Computed values

## Nb2Fe3Co (space group R-3m)
r2SCAN results
magnetic moment: 9.37 μB per formula unit

## LiSrN (space group Pnma)
r2SCAN results
net moment per formula unit: 0.00 μB

## CaNi5N4 (space group Pmm2)
r2SCAN results
total spin moment: 1.36 μB/formula unit

## FeCoP5S (space group C2/m)
r2SCAN results
net magnetic moment: 0.00 μB per formula unit

## RbLiLa2O4 (space group R3m)
r2SCAN results
total magnetic moment: 0.00 μB/formula unit

## GdBiFe2O6 (space group Pmn21)
HSEsol results
remark: the magnetic order is undecided
total magnetic moment: 0.00 μB/formula unit

## Co4Pt (space group Pnma)
PBE results
net magnetic moment: 7.29 μB/formula unit

## PdAsS (space group P213)
r2SCAN results
magnetic moment: 0.00 μB per formula unit

## Li8Bi2O7 (space group Cm)
r2SCAN results
net magnetic moment: 0.00 μB/formula unit

## Zr2TiCo6Sn3 (space group Immm)
PBEsol results
remark: another spin order may be lower
magnetic moment: 5.99 μB per formula unit

## Li3Mn5Ni5Ge5 (space group C2)
r2SCAN results
net moment: 18.64 μB/formula unit

## Mn2CuSi (space group P4/mmm)
PBEsol+SOC results
remark: another spin order may be lower
magnetic moment per formula unit: 4.79 μB

## MgHf2Ta2C2 (space group I4/mmm)
r2SCAN results
magnetic moment: 0.00 μB per formula unit

## RbRu2O5(OH) (space group Imm2)
r2SCAN+rVV10 results
net magnetic moment per f.u.: 0.00 μ_B

## Rb2Na4Mn2O5 (space group P4_2/mnm)
r2SCAN results
total magnetic moment: 0.00 μB per formula unit

## TiCr2TeS5 (space group Cm)
HSE06 results
remark: another spin order may be lower
total spin moment: 4.90 μB per formula unit